First-principles data

1. K2LaInBr6 (space group P21/c): r2SCAN+rVV10 unit cell volume 721.6 Å³, number of formula units Z 2
2. copper oxychloride (space group No. 12): r2SCAN+U unit cell volume 377.3 Å³, number of formula units Z 4, volume per atom 10.48 Å³
3. Ti2SnO6 (titanium tin oxide) (space group No. 12): r2SCAN unit cell volume 206.8 Å³, number of atoms in the cell 18, volume per atom 11.49 Å³
4. NaO (space group P63/mmc): AM05 unit cell volume 101.8 Å³, number of atoms in the cell 8, volume per atom 12.72 Å³